Simulation summary

[r²SCAN+rVV10] B6 O12 Rb1 Sb1 (R-3, #148): net magnetic moment = 0.00 μB/formula unit
[r²SCAN+rVV10] MgBeTe2 (I-42d): net magnetic moment = 0.00 μB/formula unit
[HSE] Mn1 S6 Ti2 (P-3m1, #164) (remark: the magnetic order is undecided): net magnetic moment = 0.00 μB/formula unit
[r²SCAN] As1 Cs1 O6 W1 (P312, #149): net magnetic moment = 0.00 μB/formula unit
[HSE] Th3Sb4 (I-43d): net magnetic moment = 0.00 μB/formula unit
[r²SCAN] Mg1 O4 Rb2 Si1 (Cmc21, #36): net magnetic moment = 0.00 μB/formula unit
[r²SCAN] Ir1 La1 Ni1 (Imma, #74): net magnetic moment = 0.00 μB/formula unit
[r²SCAN] KMn2F5 (Imma): net magnetic moment = 0.00 μB/formula unit
[r²SCAN+U] Al1 Co1 Cs4 Cu4 F24 Mg1 (P2/m, #10) (remark: the magnetic order is undecided): net magnetic moment = 4.00 μB/formula unit
[GGA-PBEsol] Fe1 Ni2 O3 (P-3m1, #164) (remark: another spin order may be lower): net magnetic moment = 7.78 μB/formula unit
[r²SCAN+U] B2 Fe2 K2 O7 (P321, #150): net magnetic moment = 0.00 μB/formula unit
[DFT-LDA] Al1 Mn1 Ru1 Zr1 (F-43m, #216) (remark: another spin order may be lower): net magnetic moment = 1.87 μB/formula unit
[r²SCAN+rVV10] Ba2 Bi4 Cd3 (Cmce, #64): net magnetic moment = 0.00 μB/formula unit
[r²SCAN] Te2 Y3 (Pnma, #62): net magnetic moment = 0.00 μB/formula unit
[r²SCAN+D4] Au3 I5 (I4/m, #87): net magnetic moment = 0.00 μB/formula unit
[DFT-LDA] SnTaVS6 (P-31c) (remark: another spin order may be lower): net magnetic moment = 0.80 μB/formula unit